Simulation summary

compound & space group & case & functional & remark & result \\
\hline
GaGe2Si4As & I-42m & temperature: 300 & Boltzmann equation in r²SCAN & - & r2SCAN direction-averaged lattice thermal conductivity κ$_L$ at room temperature 89.0 W/(m·K); lattice thermal conductivity along the least conductive direction at room temperature (BTE, r2SCAN) 80.39 W/(m·K); κ$_{ph}$ anisotropy ratio (max/min, 300 K, r2SCAN-BTE) 1.16; r2SCAN Boltzmann-equation mean phonon linewidth relative to frequency at room temperature 0.20 %; relative coherence contribution to the lattice thermal conductivity at room temperature (BTE, r2SCAN) 0.28 % \\
GaZn$_2$Ag$_2$YTe$_2$O$_{12}$ & I4$_1$/acd, #142 & temperature: 300 & Boltzmann equation in r²SCAN & - & r2SCAN direction-averaged lattice thermal conductivity κ$_L$ at room temperature 2.1 W/(m·K); lattice thermal conductivity along the least conductive direction at room temperature (BTE, r2SCAN) 1.79 W/(m·K); κ$_{ph}$ anisotropy ratio (max/min, 300 K, r2SCAN-BTE) 1.25; r2SCAN average phonon linewidth-to-frequency ratio at room temperature 2.9 %; relative coherence contribution to the lattice thermal conductivity at room temperature (BTE, r2SCAN) 26.28 % \\
AlBO$_3$ & Cmcm, #63 & temperature: 300 & Boltzmann equation in r²SCAN & - & r2SCAN direction-averaged lattice thermal conductivity κ$_L$ at room temperature 35.6 W/(m·K); lattice thermal conductivity along the least conductive direction at room temperature (BTE, r2SCAN) 26.64 W/(m·K); κ$_{ph}$ anisotropy ratio (max/min, 300 K, r2SCAN-BTE) 1.88; r2SCAN Boltzmann-equation mean phonon linewidth relative to frequency at room temperature 0.77 %; relative coherence contribution to the lattice thermal conductivity at room temperature (BTE, r2SCAN) 0.79 % \\
K2B2S5 & Pbcn & temperature: 300 & Boltzmann equation in r²SCAN & relaxed again to a volume 9% smaller than its try's & r2SCAN direction-averaged lattice thermal conductivity κ$_L$ at room temperature 0.47 W/(m·K); lattice thermal conductivity along the least conductive direction at room temperature (BTE, r2SCAN) 0.46 W/(m·K); κ$_{ph}$ anisotropy ratio (max/min, 300 K, r2SCAN-BTE) 1.09; r2SCAN Boltzmann-equation mean phonon linewidth relative to frequency at room temperature 7.76 %; relative coherence contribution to the lattice thermal conductivity at room temperature (BTE, r2SCAN) 48.62 % \\